crystal, space group, functional, bandwidth of hyperbolic dispersion [eV], mean imaginary part of the interband dielectric function from 800 to 2500 nm
AlMn₃Ni₄, "I4/mmm, no. 139", r2SCAN meta-GGA, 0.00, 15
Mg2IrIn, P4/mmm, r2SCAN meta-GGA, 0.00, 39
BLa₂PdPt₆, "R3̄m, no. 166", r2SCAN meta-GGA, 0.00, 33
C₂Hf₄PSi, "P6̄m2, no. 187", r2SCAN meta-GGA, 0.06, 26
BiSe₅Y₅, "C2/m, no. 12", r2SCAN+rVV10, 0.00, 4.5
Ca₂Cu₃Ge₄Ir, "P4̄m2, no. 115", r2SCAN meta-GGA, 0.00, 35
Mg₅Pd₆Si, "Cmmm, no. 65", r2SCAN meta-GGA, 0.00, 22
Cu₂Ga₂LaY, "P3̄m1, no. 164", r2SCAN meta-GGA, 0.00, 33
Bi₆PdPt, "R3̄, no. 148", r2SCAN+rVV10, 0.00, 74
Al₂Sc₂Y, "Cmcm, no. 63", r2SCAN meta-GGA, 0.00, 29
Sc2Mg5Al, Amm2, r2SCAN meta-GGA, 0.00, 41
AlGa₂Pd, "Cmcm, no. 63", r2SCAN meta-GGA, 0.00, 39